[a thermal average over PBEsol's bands (fitted to HSE06's, with spin-orbit coupling)] ZnIn2SnP4 (space group I-42m): holes' conductivity mass on HSE06's bands = 0.543 mₑ
[a thermal average over PBEsol's bands (fitted to HSE06's)] TmAgTe2 (space group P3m1), carriers: holes: holes' conductivity mass on HSE06's bands = 0.458 mₑ